First-principles data

Crystal; Symmetry; Theory; Mean Cd–neighbor distance (4 nearest neighbors) [Å]
MgCdSSe; No. 8; hybrid DFT (HSE06); 2.600